Bi1 Li1 O6 Sn2 (R3, no. 146)
functional: DFT-PBEsol
cell volume (hexagonal axes, Z = 3): 377.2 Å³

Ag1 P1 Se1 (Pnma, no. 62)
functional: DFT-r2SCAN
unit cell volume: 273.7 Å³
number of formula units Z: 4
volume per atom: 22.81 Å³

Ag3 Cu1 Mg4 Sb4 (P-43m, no. 215)
functional: DFT-PBEsol
unit cell volume (12 atoms): 261.8 Å³
volume per atom: 21.82 Å³

Ga2 In1 Ni3 (P6/mmm, no. 191)
functional: DFT-r2SCAN
conventional cell volume (Z = 1): 88.62 Å³
volume per atom: 14.77 Å³

Hf3Rh5 (Pbam)
functional: DFT-r2SCAN
unit cell volume (16 atoms): 257.8 Å³

Nb1 Pd1 Pt1 Rh1 (I-4m2, no. 119)
functional: r²SCAN+SOC
volume of the unit cell (Z = 2): 121.1 Å³

HfV3O8 (Cmmm)
functional: PET-OMat-S (machine-learned potential)
volume of the unit cell: 261.5 Å³
number of formula units Z: 2
volume per atom: 10.90 Å³

Ta2CoPt2CuAl2 (P-4m2)
functional: DFT-r2SCAN
conventional cell volume: 118.9 Å³
number of atoms in the cell: 8
volume per atom: 14.86 Å³

Mo1 Ta1 W1 (Cmmm, no. 65)
functional: DFT-PBE
unit-cell volume: 199.7 Å³
number of atoms in the cell: 12
volume per atom: 16.64 Å³

Co1 Ni1 Si4 (R-3m, no. 166)
functional: GFN1-xTB (tight binding)
volume of the conventional unit cell (hexagonal axes): 511.8 Å³
number of atoms in the cell: 36

zincblende boron monoarsenide
functional: rev-vdW-DF2
volume of the unit cell (8 atoms): 111.0 Å³
volume per atom: 13.88 Å³

BiSb3Cl2 (Pnma)
functional: HSEsol
unit cell volume: 776.6 Å³
number of atoms in the cell: 24